[r2SCAN] RhPd7Cu4 (space group P-1): distance to the convex hull = 55 meV atom⁻¹, cohesive energy (E_coh) = 4.17 eV/atom, DOS at the Fermi level = 0.92 per eV per atom, unrenormalized Sommerfeld coefficient γ0 = 26.2 mJ/(mol K²), ρ = 11.04 g cm⁻³
[r2SCAN] Ba3Ga8Sn3 (space group C2/m): distance to the convex hull = 121 meV atom⁻¹, cohesive energy (E_coh) = 3.15 eV/atom, DOS at the Fermi level = 0.33 per eV per atom, unrenormalized Sommerfeld coefficient γ0 = 11.1 mJ/(mol K²), ρ = 6.19 g cm⁻³, formation energy E_f calculated with spin–orbit coupling (SOC) = -0.391 eV/atom
[r2SCAN] AsTeO5 (space group C2/c): distance to the convex hull = 85 meV atom⁻¹, cohesive energy (E_coh) = 3.79 eV/atom, DOS at the Fermi level = 0.06 per eV per atom, unrenormalized Sommerfeld coefficient γ0 = 1.05 mJ/(mol K²), ρ = 4.60 g cm⁻³, formation energy E_f calculated with spin–orbit coupling (SOC) = -1.011 eV/atom
[r2SCAN] Y6P5Te (space group C2/m): distance to the convex hull = 14 meV atom⁻¹, cohesive energy (E_coh) = 5.51 eV/atom, DOS at the Fermi level = 0.17 per eV per atom, unrenormalized Sommerfeld coefficient γ0 = 4.7 mJ/(mol K²), ρ = 4.72 g cm⁻³, formation energy E_f calculated with spin–orbit coupling (SOC) = -1.850 eV/atom
[r2SCAN] ZrFe5Ga7 (space group Imm2): distance to the convex hull = 20 meV atom⁻¹, cohesive energy (E_coh) = 4.00 eV/atom, DOS at the Fermi level = 0.44 per eV per atom, unrenormalized Sommerfeld coefficient γ0 = 13.5 mJ/(mol K²), ρ = 7.75 g cm⁻³
[r2SCAN] Ba2SrPd4Sn3 (space group P-4m2): distance to the convex hull = 62 meV atom⁻¹, cohesive energy (E_coh) = 3.94 eV/atom, DOS at the Fermi level = 0.58 per eV per atom, unrenormalized Sommerfeld coefficient γ0 = 13.7 mJ/(mol K²), ρ = 7.32 g cm⁻³, formation energy E_f calculated with spin–orbit coupling (SOC) = -0.730 eV/atom
[r2SCAN] ordered MnCo2Ga0.75Al0.25 (space group R-3m): distance to the convex hull = 0.0 meV atom⁻¹, cohesive energy (E_coh) = 4.19 eV/atom, DOS at the Fermi level = 0.37 per eV per atom, unrenormalized Sommerfeld coefficient γ0 = 3.52 mJ/(mol K²), ρ = 8.27 g cm⁻³
[r2SCAN] Hf5Co6Zn (space group Immm): distance to the convex hull = 10 meV atom⁻¹, cohesive energy (E_coh) = 5.48 eV/atom, DOS at the Fermi level = 0.32 per eV per atom, unrenormalized Sommerfeld coefficient γ0 = 9.0 mJ/(mol K²), ρ = 12 g cm⁻³, formation energy E_f calculated with spin–orbit coupling (SOC) = -0.357 eV/atom
[r2SCAN] NbRu3Si2 (space group P4/mmm): distance to the convex hull = 43 meV atom⁻¹, cohesive energy (E_coh) = 6.34 eV/atom, DOS at the Fermi level = 0.51 per eV per atom, unrenormalized Sommerfeld coefficient γ0 = 7.26 mJ/(mol K²), ρ = 9.32 g cm⁻³
[r²SCAN+U] Li2Ba3UO6 (space group C2/m): distance to the convex hull = 56 meV atom⁻¹, DOS at the Fermi level = 0.07 per eV per atom, unrenormalized Sommerfeld coefficient γ0 = 1.9 mJ/(mol K²), ρ = 5.64 g cm⁻³, Fermi-level density of states g(EF) in the presence of SOC = 0.07 per eV per atom
[r2SCAN] VRh5Pt6 (space group Immm): distance to the convex hull = 40 meV atom⁻¹, cohesive energy (E_coh) = 5.69 eV/atom, DOS at the Fermi level = 1.20 per eV per atom, unrenormalized Sommerfeld coefficient γ0 = 34.0 mJ/(mol K²), ρ = 16.67 g cm⁻³, formation energy E_f calculated with spin–orbit coupling (SOC) = -0.200 eV/atom
[r²SCAN+rVV10] CaLaY2Bi4 (space group P2/m): distance to the convex hull = 41 meV atom⁻¹, cohesive energy (E_coh) = 4.26 eV/atom, DOS at the Fermi level = 0.38 per eV per atom, unrenormalized Sommerfeld coefficient γ0 = 7.28 mJ/(mol K²), ρ = 7.47 g cm⁻³, formation energy E_f calculated with spin–orbit coupling (SOC) = -1.101 eV/atom
[r2SCAN] ScCu2Si (space group Cmcm): distance to the convex hull = 55 meV atom⁻¹, cohesive energy (E_coh) = 4.59 eV/atom, DOS at the Fermi level = 0.39 per eV per atom, unrenormalized Sommerfeld coefficient γ0 = 3.68 mJ/(mol K²), ρ = 5.74 g cm⁻³
[r2SCAN] CaMg14Ga (space group Amm2): distance to the convex hull = 59 meV atom⁻¹, cohesive energy (E_coh) = 1.82 eV/atom, DOS at the Fermi level = 0.43 per eV per atom, unrenormalized Sommerfeld coefficient γ0 = 16.2 mJ/(mol K²), ρ = 2.03 g cm⁻³
[r2SCAN] WCo2B4 (space group Immm): distance to the convex hull = 36 meV atom⁻¹, cohesive energy (E_coh) = 6.31 eV/atom, DOS at the Fermi level = 0.22 per eV per atom, unrenormalized Sommerfeld coefficient γ0 = 3.71 mJ/(mol K²), ρ = 10.07 g cm⁻³, formation energy E_f calculated with spin–orbit coupling (SOC) = -0.275 eV/atom
[r2SCAN] RhPd3Si4 (space group Pm): distance to the convex hull = 0.0 meV atom⁻¹, cohesive energy (E_coh) = 5.17 eV/atom, DOS at the Fermi level = 0.22 per eV per atom, unrenormalized Sommerfeld coefficient γ0 = 4.08 mJ/(mol K²), ρ = 7.66 g cm⁻³
[r2SCAN] Nb2MoSb (space group Ama2): distance to the convex hull = 14 meV atom⁻¹, cohesive energy (E_coh) = 5.52 eV/atom, DOS at the Fermi level = 0.49 per eV per atom, unrenormalized Sommerfeld coefficient γ0 = 4.60 mJ/(mol K²), ρ = 9.48 g cm⁻³, formation energy E_f calculated with spin–orbit coupling (SOC) = -0.260 eV/atom
[r2SCAN] Ca6CuAg5 (space group Cmmm): distance to the convex hull = 50 meV atom⁻¹, cohesive energy (E_coh) = 2.79 eV/atom, DOS at the Fermi level = 0.82 per eV per atom, unrenormalized Sommerfeld coefficient γ0 = 23.0 mJ/(mol K²), ρ = 4.75 g cm⁻³
[r2SCAN] Sc5IrPd2 (space group I4/mcm): distance to the convex hull = 63 meV atom⁻¹, cohesive energy (E_coh) = 5.18 eV/atom, DOS at the Fermi level = 0.87 per eV per atom, unrenormalized Sommerfeld coefficient γ0 = 16.48 mJ/(mol K²), ρ = 6.60 g cm⁻³, formation energy E_f calculated with spin–orbit coupling (SOC) = -0.745 eV/atom
[r²SCAN+rVV10] GeVSe4 (space group P2/m): distance to the convex hull = 96 meV atom⁻¹, cohesive energy (E_coh) = 3.78 eV/atom, DOS at the Fermi level = 0.52 per eV per atom, unrenormalized Sommerfeld coefficient γ0 = 7.38 mJ/(mol K²), ρ = 5.48 g cm⁻³
[r2SCAN] MgAl2 (space group I41/amd): distance to the convex hull = 35 meV atom⁻¹, cohesive energy (E_coh) = 2.94 eV/atom, DOS at the Fermi level = 0.39 per eV per atom, unrenormalized Sommerfeld coefficient γ0 = 2.76 mJ/(mol K²), ρ = 2.43 g cm⁻³
[r2SCAN] La3AlGe (space group Fmmm): distance to the convex hull = 44 meV atom⁻¹, cohesive energy (E_coh) = 4.46 eV/atom, DOS at the Fermi level = 0.55 per eV per atom, unrenormalized Sommerfeld coefficient γ0 = 6.50 mJ/(mol K²), ρ = 5.99 g cm⁻³
[r2SCAN] Nb2CoSi2 (space group C2/m): distance to the convex hull = 19 meV atom⁻¹, cohesive energy (E_coh) = 6.05 eV/atom, DOS at the Fermi level = 0.30 per eV per atom, unrenormalized Sommerfeld coefficient γ0 = 3.60 mJ/(mol K²), ρ = 7.06 g cm⁻³
[r2SCAN] Mn24Co5 (space group P1): distance to the convex hull = 201 meV atom⁻¹, cohesive energy (E_coh) = 3.40 eV/atom, DOS at the Fermi level = 0.57 per eV per atom, unrenormalized Sommerfeld coefficient γ0 = 38.9 mJ/(mol K²), ρ = 6.91 g cm⁻³
[r2SCAN] CaFeIrC2 (space group Cm): distance to the convex hull = 395 meV atom⁻¹, cohesive energy (E_coh) = 5.67 eV/atom, DOS at the Fermi level = 0.23 per eV per atom, unrenormalized Sommerfeld coefficient γ0 = 2.65 mJ/(mol K²), ρ = 7.69 g cm⁻³, formation energy E_f calculated with spin–orbit coupling (SOC) = 0.155 eV/atom
[r2SCAN] Rh14IrCu (space group Amm2): distance to the convex hull = 42 meV atom⁻¹, cohesive energy (E_coh) = 5.41 eV/atom, DOS at the Fermi level = 1.41 per eV per atom, unrenormalized Sommerfeld coefficient γ0 = 53.1 mJ/(mol K²), ρ = 12.88 g cm⁻³, formation energy E_f calculated with spin–orbit coupling (SOC) = 0.033 eV/atom
[r2SCAN] Nb3Ru3Ge2Si (space group P31m): distance to the convex hull = 0.0 meV atom⁻¹, cohesive energy (E_coh) = 6.18 eV/atom, DOS at the Fermi level = 0.62 per eV per atom, unrenormalized Sommerfeld coefficient γ0 = 13.05 mJ/(mol K²), ρ = 9.19 g cm⁻³
[r2SCAN] Sc5Sn2Bi2 (space group Cmce): distance to the convex hull = 1 meV atom⁻¹, cohesive energy (E_coh) = 4.26 eV/atom, DOS at the Fermi level = 0.61 per eV per atom, unrenormalized Sommerfeld coefficient γ0 = 12.96 mJ/(mol K²), ρ = 6.55 g cm⁻³, formation energy E_f calculated with spin–orbit coupling (SOC) = -0.776 eV/atom
[r2SCAN] MnNiAs (space group Pnma): distance to the convex hull = 17 meV atom⁻¹, cohesive energy (E_coh) = 3.98 eV/atom, DOS at the Fermi level = 0.24 per eV per atom, unrenormalized Sommerfeld coefficient γ0 = 1.71 mJ/(mol K²), ρ = 7.53 g cm⁻³
[r2SCAN] Mg2TaPt9 (space group P4/mmm): distance to the convex hull = 6 meV atom⁻¹, cohesive energy (E_coh) = 5.92 eV/atom, DOS at the Fermi level = 0.73 per eV per atom, unrenormalized Sommerfeld coefficient γ0 = 20.6 mJ/(mol K²), ρ = 17.96 g cm⁻³, formation energy E_f calculated with spin–orbit coupling (SOC) = -0.689 eV/atom
[r2SCAN] La2Pt4AuSi3 (space group P-4m2): distance to the convex hull = 87 meV atom⁻¹, cohesive energy (E_coh) = 5.84 eV/atom, DOS at the Fermi level = 0.42 per eV per atom, unrenormalized Sommerfeld coefficient γ0 = 9.9 mJ/(mol K²), ρ = 11.66 g cm⁻³, formation energy E_f calculated with spin–orbit coupling (SOC) = -1.020 eV/atom
[r2SCAN] Ca5La (space group P4/mmm): distance to the convex hull = 34 meV atom⁻¹, cohesive energy (E_coh) = 2.36 eV/atom, DOS at the Fermi level = 1.10 per eV per atom, unrenormalized Sommerfeld coefficient γ0 = 15.60 mJ/(mol K²), ρ = 2.21 g cm⁻³